Computed values

Calculations on Br₄Cl₂KNaTe [#5] with HSE12 yield a cell volume V of 644.3 Å³ and a number of formula units Z of 2.
Calculations on Ni₄RhTi [#216] with SOGGA yield a cell volume V of 277.2 Å³ and a number of atoms in the cell of 24.
Calculations on Al2CrS4 [P-1] with r2SCAN yield a cell volume V (7 atoms) of 124.2 Å³.
Calculations on P₁₅Tb₁₆W [#229] with PBEsol yield a cell volume V of 1435 Å³ and a number of formula units Z of 2.